Calculated properties

Compound & Symmetry & Functional & ε″ (interband, 0.5 eV) & ε″ (interband, 0.75 eV) & ε″ (interband, 1 eV) & ε″ (interband, 1.25 eV) & ε″ (interband, 1.5 eV) & ε″ (interband, 2 eV) \\
\hline
Zr2AuN & Cmcm & r2SCAN & 43 & 38 & 29 & 30 & 32 & 22 \\
MgPt2Zn & P4/mmm & r2SCAN & 92 & 24 & 16 & 15 & 17 & 16 \\